PBEsol+DMFT at 600 K with a fixed double counting gives ZrTi3Mo2Fe12 (#189) (double counting: fixed, bands: pbesol, kelvin: 600) a relative DMFT spectral weight of the magnetic ions at the poorer gap edge (taken as 0 for no gap or a gap set by a wide band) of 0.00 %. PBEsol+DMFT at 600 K gives MgTi4N5 (#12) (double counting: following, bands: pbesol, kelvin: 600) a relative DMFT spectral weight of the magnetic ions at the poorer gap edge (taken as 0 for no gap or a gap set by a wide band) of 0.00 %. r²SCAN+DMFT at 600 K gives Ti2GeN (#194) a relative DMFT spectral weight of the magnetic ions at the poorer gap edge (taken as 0 for no gap or a gap set by a wide band) of 0.00 %. r²SCAN+DMFT at 600 K with a fixed double counting predicts that MoMn3C2 (#164) (double counting: fixed, bands: r2scan, kelvin: 600) has a relative DMFT spectral weight of the magnetic ions at the poorer gap edge (taken as 0 for no gap or a gap set by a wide band) of 0.00 %. r²SCAN+DMFT at 600 K with a fixed double counting predicts that W2Fe3Si (#194) (double counting: fixed, kelvin: 600) has a relative DMFT spectral weight of the magnetic ions at the poorer gap edge (taken as 0 for no gap or a gap set by a wide band) of 0.00 %. PBEsol+DMFT at 600 K with a fixed double counting predicts that CoPtSi (Pnma) (double counting: fixed, kelvin: 600) has a relative DMFT spectral weight of the magnetic ions at the poorer gap edge (taken as 0 for no gap or a gap set by a wide band) of 0.00 %. r²SCAN+DMFT at 600 K with a fixed double counting gives Mn2CoAl (#216) (double counting: fixed, bands: r2scan, kelvin: 600) a relative DMFT spectral weight of the magnetic ions at the poorer gap edge (taken as 0 for no gap or a gap set by a wide band) of 0.00 % and a DMFT average long-lived local moment per Mn atom of 1.43 μB. r²SCAN+DMFT at 600 K predicts that Ti2ON (#123) has a relative DMFT spectral weight of the magnetic ions at the poorer gap edge (taken as 0 for no gap or a gap set by a wide band) of 0.00 %. r²SCAN+DMFT at 600 K with a fixed double counting predicts that Ti6O (#163) has a relative DMFT spectral weight of the magnetic ions at the poorer gap edge (taken as 0 for no gap or a gap set by a wide band) of 0.00 %. r²SCAN+DMFT at 1200 K predicts that Li9V5Si2O16 (P-1) (double counting: following, bands: r2scan, kelvin: 1200) has a relative DMFT spectral weight of the magnetic ions at the poorer gap edge (taken as 0 for no gap or a gap set by a wide band) of 89 %. PBEsol+DMFT at 600 K with a fixed double counting gives Ti5Mo3Fe11 (#187) (double counting: fixed, bands: pbesol, kelvin: 600) a relative DMFT spectral weight of the magnetic ions at the poorer gap edge (taken as 0 for no gap or a gap set by a wide band) of 0.00 %. PBEsol+DMFT at 600 K gives titanium(III) oxide (Ti2O3) (#71) (double counting: following, bands: pbesol, kelvin: 600) a relative DMFT spectral weight of the magnetic ions at the poorer gap edge (taken as 0 for no gap or a gap set by a wide band) of 0.00 %.